First-principles data

| formula | symmetry | method | result |
|---|---|---|---|
| IK | Fm-3m | r2SCAN+U | unit-cell volume 356.8 Å³; number of formula units Z 4 |
| CuMg3Sr | P2_1/m | r2SCAN+rVV10 | unit cell volume (Z = 2) 244.1 Å³ |
| GaLiPtTi | P4/nmm | PET-OMAD-S (machine-learned potential) | volume of the conventional unit cell (8 atoms) 117.7 Å³ |
| Ni5AgP | P4/mmm | r²SCAN | unit cell volume (7 atoms) 83.14 Å³ |